Computed values

Within r²SCAN+rVV10, Cl4Nb (C2/m) (temperature: 300 K) is found to have a κ-weighted median phonon group velocity for transport along the least conductive direction of 1.3 km s⁻¹ and a median relaxation time of heat-carrying phonons along the lowest-κ direction of 7.8 ps.